Simulation summary

Task: estimate the DFT (PBEsol) result for Ni2SrGe (space group P63/mmc).
Answer: net moment per formula unit 0.00 μB

Q: What does DFT (r2SCAN) give for TiCdN2 (space group I41/amd)?
A: The net moment per formula unit is 0.00 μB.

Task: estimate the mBEEF result for Cr2Sr3O8 (space group R-3m).
Answer: net moment per formula unit 2.00 μB

Task: estimate the DFT (r2SCAN) result for Be5CN2 (space group I-4m2).
Answer: net moment per formula unit 0.00 μB

Task: estimate the r2SCAN0 result for beta-FeSO4 (remark: in its own antiferromagnetic order).
Answer: net moment per formula unit 0.00 μB

Task: estimate the DFT (r2SCAN) result for Zr5Ge2Sb2 (space group Cmce).
Answer: net moment per formula unit 0.00 μB

Task: estimate the r2SCAN+rVV10 result for Ba3P2S8 (space group P21/c).
Answer: net moment per formula unit 0.00 μB

Task: estimate the HSEsol result for BaLiSb (space group I41md).
Answer: net moment per formula unit 0.00 μB

Task: estimate the DFT (r2SCAN) result for Al2ZnIrRh2 (space group Amm2).
Answer: net moment per formula unit 0.00 μB

Q: What does DFT (PBE) give for Cs4CdNi3F12 (space group R-3m) (remark: other calculations of this phase find no net moment)?
A: The net moment per formula unit is 6.0 μB.

Q: What does r2SCAN+rVV10 give for Al2TaO8P (space group P2221)?
A: The net moment per formula unit is 0.00 μB.

Q: What does DFT (r2SCAN) give for In5PdDy (space group P4/mmm) (remark: 4f moments left out)?
A: The net moment per formula unit is 0.00 μB.

Task: estimate the DFT (r2SCAN) result for Co5Sc6 (space group I4/mmm).
Answer: net moment per formula unit 1.66 μB

Task: estimate the DFT (r2SCAN) result for GdSeO3Cl (space group Pnma).
Answer: net moment per formula unit 0.00 μB

Task: estimate the HSE06+D3 result for Ru5Os3PdPt (space group R3m).
Answer: net moment per formula unit 0.00 μB

Task: estimate the HSEsol result for CrPb26Se27 (space group I4/mmm) (remark: the magnetic order is undecided).
Answer: net moment per formula unit 4.00 μB

Q: What does DFT (r2SCAN) give for Ba2LiNaH6 (space group Pmmn)?
A: The net moment per formula unit is 0.00 μB.

Q: What does rev-vdW-DF2 give for Ge2TeI2 (space group R-3m)?
A: The net moment per formula unit is 0.00 μB.

Task: estimate the DFT (r2SCAN) result for Nb3Cr2ScO12 (space group P2/c).
Answer: net moment per formula unit 0.00 μB

Q: What does DFT (r2SCAN) give for Be5Ti4Si3 (space group Pm)?
A: The net moment per formula unit is 0.00 μB.

Q: What does r2SCAN+U give for VCrKF6 (space group F-43m)?
A: The net moment per formula unit is 0.00 μB.

Task: estimate the DFT (PBEsol) result for CrZnTe2 (space group Pmmm) (remark: not the ground state).
Answer: net moment per formula unit 0.00 μB

Q: What does LDA+SOC give for CrCo4Al3 (space group P4/mmm) (remark: another spin order may be lower)?
A: The net moment per formula unit is 3.18 μB.

Q: What does DFT (r2SCAN) give for ZnNiCr2 (space group P4/mmm) (remark: not the ground state)?
A: The net moment per formula unit is 7.3 μB.